Q: What does r²SCAN + spin-orbit coupling give for Hf4Ca4O11 (space group Pm) (remark: The undoped crystal's own electrons and holes change the coefficient by 10 μV/K or more up to 10¹⁸ per cm³ at 900 K, and the second set's often at heavier doping and lower temperature too. Those values hang on the gap, and on giving electrons and holes the same relaxation time. r2SCAN usually makes a gap too narrow. HSE06 gives these bands a gap of 1.52 eV)?
A: The intrinsic Seebeck coefficient along the direction of highest electrical conductivity at 600 K is -302 uV/K, the intrinsic Seebeck coefficient along the direction of highest electrical conductivity at 900 K is -237 uV/K, the undoped Seebeck coefficient along the second-best conducting direction at 600 K is 517 uV/K, the undoped Seebeck coefficient along the second-best conducting direction at 900 K is 410 uV/K, the Seebeck coefficient S of the undoped material at 600 K along the principal axis of lowest conductivity is 304 uV/K and the Seebeck coefficient S of the undoped material at 900 K along the principal axis of lowest conductivity is 157 uV/K.

Q: What does r²SCAN + spin-orbit coupling give for InZnBiS4 (space group Imma) (remark: The undoped crystal's own electrons and holes change the coefficient by 10 μV/K or more up to 10¹⁹ per cm³ at 900 K, and the second set's often at heavier doping and lower temperature too. Those values hang on the gap, and on giving electrons and holes the same relaxation time. r2SCAN usually makes a gap too narrow. HSE06 gives these bands a gap of 1.20 eV)?
A: The Seebeck coefficient α at 600 K without doping is -374 uV/K and the Seebeck coefficient α at 900 K without doping is -261 uV/K.